DFT results

Crystal & Space group & Theory & Result \\
\hline
tetragonal Ba$_3$BrInSe$_4$ & I4/mcm, No. 140 & r²SCAN+rVV10 & shortest In–Se bond length 2.55 Å; shortest Ba–Se bond length 3.14 Å; shortest Ba–Br bond length 3.30 Å \\
AmIF & P4/nmm & r²SCAN+rVV10 & shortest Am–F bond length 2.53 Å; shortest Am–I bond length 3.33 Å \\
rhombohedral C$_2$Hf$_4$NZn & R$\bar{3}$m, No. 166 & r²SCAN & shortest Hf–C bond length 2.27 Å; shortest Hf–N bond length 2.32 Å; shortest Hf–Zn bond length 2.86 Å \\
BiH4Cl & P21/m & r²SCAN+rVV10 & H–H nearest-neighbor distance 0.75 Å; shortest Bi–Cl bond length 2.72 Å \\
Li2Cr2Si4O11 & P-1 & r²SCAN+U & shortest Si–O bond length 1.58 Å; shortest Cr–O bond length 1.98 Å; shortest Li–O bond length 1.99 Å \\
tetragonal AgAl$_2$Co & P4/mmm, No. 123 & r²SCAN & shortest Co–Al bond length 2.46 Å; shortest Ag–Al bond length 2.82 Å \\
triclinic Br$_5$IV$_2$ & P1, No. 1 & r²SCAN+U+rVV10 & shortest V–Br bond length 2.51 Å; shortest V–I bond length 2.71 Å \\
tetragonal Ag$_2$AuSe$_4$Sn & I$\bar{4}$2m, No. 121 & r²SCAN+rVV10 & shortest Au–Se bond length 2.57 Å; shortest Sn–Se bond length 2.57 Å; shortest Ag–Se bond length 2.59 Å \\